Simulation summary

delafossite AlAgO2 (space group R-3m) by GGA-PBEsol -> unit cell volume (hexagonal axes, 12 atoms) 131.0 Å³
B19 PdTi (space group Pmma) by r²SCAN+SOC -> volume of the unit cell 61.73 Å³, number of formula units Z 2
SnSi7Ge8 (space group Cm) by MACE-MPA-0 (machine-learned potential) -> cell volume (32 atoms) 719.7 Å³, volume per atom 22.49 Å³
Ge3Sn (space group P-4m2) by PET-OMAD-S (machine-learned potential) -> unit cell volume 102.5 Å³, number of atoms in the cell 4
AlBNSb (space group Pmm2) by PET-OMat-S (machine-learned potential) -> unit-cell volume (Z = 1) 60.18 Å³
Zn3CuMg2 (space group P63/mmc) by r²SCAN -> unit cell volume 369.1 Å³, number of formula units Z 4, volume per atom 15.38 Å³
rock-salt CrN (space group Fm-3m) by revPBE -> unit cell volume 71.52 Å³, number of atoms in the cell 8
PaBe4N4 (space group P4/nbm) by r²SCAN -> unit cell volume (18 atoms) 163.4 Å³, volume per atom 9.080 Å³
CuZrNS (space group R-3m) by r²SCAN -> cell volume V (hexagonal axes, Z = 12) 685.9 Å³
AlBNP (space group R3m) by PET-MAD-S 1.6 (machine-learned potential) -> unit-cell volume (hexagonal axes, 24 atoms) 271.1 Å³
AuCdKSe2 (space group Cmme) by r²SCAN+rVV10 -> cell volume 547.8 Å³, number of formula units Z 4
Au2Pd9Cr (space group I4/mmm) by GGA-PBEsol -> cell volume 710.5 Å³, number of atoms in the cell 48
CdMgCs2P2 (space group P-4m2) by PET-MAD-S 1.6 (machine-learned potential) -> unit cell volume 175.3 Å³, number of formula units Z 1
HgPbSe2 (space group P-4m2) by MS2 -> unit cell volume (4 atoms) 136.4 Å³, volume per atom 34.10 Å³
Pb2ScLiO6 (space group R3) by GGA-PBEsol -> cell volume (hexagonal axes) 375.1 Å³, number of formula units Z 3
ZrGe5O3 (space group P31m) by GGA-PBEsol -> cell volume 133.0 Å³, number of atoms in the cell 9